DFT results

r2SCAN gives cubic perovskite O<sub>3</sub>SrTi a cell volume of 59.60 Å³ and a number of atoms in the cell of 5. r2SCAN predicts that hexagonal AlHfNiPd (P-6m2, #187) has a volume of the conventional unit cell (8 atoms) of 124.4 Å³. PBEsol gives trigonal CsSc<sub>3</sub>Te<sub>4</sub> (P-3m1, #164) a cell volume V of 236.6 Å³, a number of atoms in the cell of 8 and a volume per atom of 29.57 Å³. PBEsol predicts that rhombohedral Al<sub>3</sub>As<sub>2</sub>Bi<sub>5</sub>In<sub>4</sub> (R3m, #160) has a cell volume V (hexagonal axes) of 1363 Å³ and a number of formula units Z of 3. r2SCAN+U gives Rb4KNp3O12 (I4/mmm) a cell volume V (Z = 2) of 675.6 Å³ and a volume per atom of 16.89 Å³. PBEsol gives ZnTaN2 (P4/mmm) a conventional cell volume of 40.57 Å³ and a number of atoms in the cell of 4. r2SCAN predicts that orthorhombic Au<sub>3</sub>BaIn (Cmcm, #63) has a cell volume V of 514.2 Å³ and a number of formula units Z of 4. PBEsol gives rhombohedral As<sub>2</sub>Au<sub>3</sub>CsRb<sub>2</sub> (R-3m, #166) a unit cell volume (hexagonal axes) of 711.9 Å³ and a number of atoms in the cell of 24. SevenNet-l3i5 (machine-learned potential) predicts that hexagonal Ni<sub>6</sub>P<sub>4</sub>Y (P-6m2, #187) has a unit cell volume of 137.0 Å³ and a number of formula units Z of 1. HSE06+D3 predicts that hexagonal ClSbSe (P6<sub>3</sub>mc, #186) has a unit cell volume of 172.1 Å³ and a number of atoms in the cell of 6. r2SCAN predicts that tetragonal PdRh<sub>3</sub>Y<sub>4</sub> (P4/mmm, #123) has a cell volume V of 162.3 Å³ and a number of formula units Z of 1. PET-MAD-S 1.6 (machine-learned potential) gives tetragonal Mo<sub>3</sub>Ti (P4/mmm, #123) a unit-cell volume (Z = 1) of 63.27 Å³. MACE-MPA-0 (machine-learned potential) gives RuRh2Pd (R-3m) a unit cell volume (hexagonal axes, 12 atoms) of 172.0 Å³. HSE06 predicts that cubic BBeZn (F-43m, #216) has a cell volume V of 122.1 Å³ and a number of atoms in the cell of 12. r2SCAN predicts that rhombohedral CdInTe<sub>2</sub> (R-3m, #166) has a unit cell volume (hexagonal axes) of 347.9 Å³ and a number of atoms in the cell of 12. r2SCAN gives Sb5Te4 (P-3m1) a cell volume (Z = 3) of 885.1 Å³ and a volume per atom of 32.78 Å³.